DFT results

Cd1 Hg2 S4 Zn1 [I-42m] | r2SCAN+rVV10+SOC | unit cell volume: 377.1 Å³ | number of formula units Z: 2
Ga1 La2 O6 Sc1 [P2_1/c] | DFT-HSE06 | unit-cell volume (20 atoms): 250.4 Å³ | volume per atom: 12.52 Å³